{"formula": "Sc4AgAu3", "sg": "R-3m", "xc": "r²SCAN", "states at the Fermi level [per eV per atom]": 0.60}
{"formula": "Mg2CuAuBi2", "sg": "Pm", "xc": "r²SCAN", "states at the Fermi level [per eV per atom]": 0.15}
{"formula": "La5PtAu2", "sg": "Pbam", "xc": "r²SCAN", "states at the Fermi level [per eV per atom]": 1.17}
{"formula": "Ba3EuIr2O9", "sg": "C2/c", "xc": "r²SCAN", "states at the Fermi level [per eV per atom]": 0.26}
{"formula": "Mg2TlIn", "sg": "R-3m", "xc": "r²SCAN", "states at the Fermi level [per eV per atom]": 0.34}
{"formula": "MgPd12Al3", "sg": "P4/mmm", "xc": "r²SCAN", "states at the Fermi level [per eV per atom]": 0.78}
{"formula": "PaPuS3", "sg": "Pnma", "xc": "r²SCAN", "states at the Fermi level [per eV per atom]": 0.43}
{"formula": "SrPt5Ga2", "sg": "Immm", "xc": "r²SCAN", "states at the Fermi level [per eV per atom]": 0.31}
{"formula": "Pt2Cu5Al", "sg": "Pbam", "xc": "r²SCAN", "states at the Fermi level [per eV per atom]": 0.24}
{"formula": "Ca2BiF2", "sg": "I4/mmm", "xc": "r²SCAN", "states at the Fermi level [per eV per atom]": 0.12}
{"formula": "Ag5SeF4", "sg": "I4/m", "xc": "r²SCAN", "states at the Fermi level [per eV per atom]": 0.47}
{"formula": "ScPd5B", "sg": "P4/mmm", "xc": "r²SCAN", "states at the Fermi level [per eV per atom]": 0.39}
{"formula": "Ti5GaSi2", "sg": "I4/mcm", "xc": "r²SCAN", "states at the Fermi level [per eV per atom]": 0.66}
{"formula": "V2Mo4Ga3C3", "sg": "C2/c", "xc": "r²SCAN", "states at the Fermi level [per eV per atom]": 0.61}
{"formula": "Cu3Au5", "sg": "P4/mmm", "xc": "r²SCAN", "states at the Fermi level [per eV per atom]": 0.28}
{"formula": "Sc2Pt4InAl", "sg": "P-3m1", "xc": "r²SCAN", "states at the Fermi level [per eV per atom]": 0.59}
{"formula": "CrSn3Se6", "sg": "R3", "xc": "r2SCAN+rVV10", "states at the Fermi level [per eV per atom]": 0.34}
{"formula": "Cu4Au3Ge", "sg": "P4/mmm", "xc": "r²SCAN", "states at the Fermi level [per eV per atom]": 0.29}
{"formula": "U3Ta2NbC6", "sg": "C2/m", "xc": "r²SCAN", "states at the Fermi level [per eV per atom]": 0.70}
{"formula": "Sr2Cu5Si3", "sg": "Ibam", "xc": "r²SCAN", "states at the Fermi level [per eV per atom]": 0.36}
{"formula": "Ag7Zn2GaSn2", "sg": "Cmmm", "xc": "r²SCAN", "states at the Fermi level [per eV per atom]": 0.32}
{"formula": "Mg3Pd20Si6", "sg": "Fm-3m", "xc": "r²SCAN", "states at the Fermi level [per eV per atom]": 0.36}
{"formula": "NbNi4B2", "sg": "Cmmm", "xc": "r²SCAN", "states at the Fermi level [per eV per atom]": 0.73}
{"formula": "Sc4Pd2CuZn", "sg": "R-3m", "xc": "r²SCAN", "states at the Fermi level [per eV per atom]": 0.61}
{"formula": "Sr2LaInN", "sg": "P4/mmm", "xc": "r2SCAN+rVV10", "states at the Fermi level [per eV per atom]": 0.34}
{"formula": "Sr2Mg3Rh2", "sg": "C2/m", "xc": "r²SCAN", "states at the Fermi level [per eV per atom]": 0.51}
{"formula": "Pt3IrTe8", "sg": "C2/m", "xc": "r2SCAN+rVV10", "states at the Fermi level [per eV per atom]": 0.18}
{"formula": "LaY2Ag2", "sg": "Cmcm", "xc": "r²SCAN", "states at the Fermi level [per eV per atom]": 0.86}
{"formula": "chalcopyrite CdSnAs2", "sg": "I-42d", "xc": "r2SCAN+rVV10", "states at the Fermi level [per eV per atom]": 0.001}
{"formula": "MgNi2In", "sg": "P63/mmc", "xc": "r²SCAN", "states at the Fermi level [per eV per atom]": 0.60}
{"formula": "MgNiIr", "sg": "Imma", "xc": "r²SCAN", "states at the Fermi level [per eV per atom]": 0.68}
{"formula": "Zr2Pt9Ge", "sg": "P4/mmm", "xc": "r²SCAN", "states at the Fermi level [per eV per atom]": 0.22}